{"compound": "Mg2CdZnS4", "space_group": "I-42m", "system": "electrons", "method": "HSE06+SOC", "thermopower at 600 K for a doping level of 1e+18 cm⁻³ [μV K⁻¹]": -398, "thermopower at 600 K for a doping level of 1e+19 cm⁻³ [μV K⁻¹]": -208, "thermopower at 600 K for a doping level of 1e+20 cm⁻³ [μV K⁻¹]": -68}
{"compound": "CoMoB", "space_group": "Pnma", "system": "mobile electrons", "method": "HSE06+SOC", "thermopower at 600 K for a doping level of 1e+18 cm⁻³ [μV K⁻¹]": 5, "thermopower at 600 K for a doping level of 1e+19 cm⁻³ [μV K⁻¹]": 5, "thermopower at 600 K for a doping level of 1e+20 cm⁻³ [μV K⁻¹]": 4, "thermopower at 600 K for a doping level of 1e+21 cm⁻³ [μV K⁻¹]": -7}